Computed values

crystal  space group  case  functional  remark  surface energy σ [J m-2]
CsHg3Bi intermetallic  Cmcm, orthorhombic  (111) surface  r2SCAN+rVV10  -  0.40
CaNi4Ge6 (calcium nickel germanide)  I-42m, tetragonal  (001) surface, 13.1 Å film  DFT-PBEsol  -  0.80
TaNi2Ir intermetallic  Cmcm, orthorhombic  (010) surface, no spin  DFT-r2SCAN  -  2.59
Sc3PdAl3Si2 (scandium palladium aluminum silicide)  P-62m, hexagonal  (10-10) surface, 22.8 Å film  DFT-HSE06  doubtful: it includes the strain energy of another functional's geometry  1.39
(10-11) AlSbTeO6 surface  P312, trigonal  -  r2SCAN+D4  -  0.90
CaPbSe2 (calcium lead selenide)  P4/mmm, tetragonal  (001) surface  r2SCAN+rVV10  -  0.45
Nb5Ga3 intermetallic  I4/mcm, tetragonal  (301) surface  DFT-r2SCAN  -  2.36
Hf2GaN (hafnium gallium nitride)  P63/mmc, hexagonal  (20-21) surface  r2SCAN+rVV10  -  2.09
boron suboxide (B6O)  R-3m, rhombohedral  (01-12) surface, terminated by B over 2 B  DFT-r2SCAN  -  2.85
Ta4NiB (tantalum nickel boride)  P4/mcc, tetragonal  (001) surface, no spin  DFT-r2SCAN  -  3.00
(110) Sc5Sb4S surface  I4/mmm, tetragonal  5.7 Å film  DFT-r2SCAN  -  0.51
rubidium metaphosphate (RbPO3)  P1, triclinic  (001) surface  DFT-r2SCAN  -  0.21